First-principles data

| crystal | symmetry | system | method | remark | result |
|---|---|---|---|---|---|
| Zn2CrSbO6 | P21/m | - | r2SCAN+U | - | zz component of the Cr electric-field-gradient tensor in its principal axis system 1.48 ×10²¹ V/m²; η_Q(Cr) 0.62; Cr quadrupolar coupling constant C_Q (absolute value) 5.37 MHz; highest pure quadrupole resonance frequency of chromium 2.85 MHz; zz component of the Sb electric-field-gradient tensor in its principal axis system 16.3 ×10²¹ V/m²; η_Q(Sb) 0.11 |
| LiInMo3O8 | P3m1, #156 | Mg_Li defect | HSE | further charges may be stable | (+1/0) level relative to the valence band maximum 2.23 eV; donor ionization energy (+1/0) 0.46 eV |